Computed values

| crystal | space group | system | functional | remark | highest optical phonon frequency at Γ [cm^-1] |
|---|---|---|---|---|---|
| AlBN2 | No. 160 | P = 5 GPa | GGA-PBEsol | without LO-TO splitting | 1169 |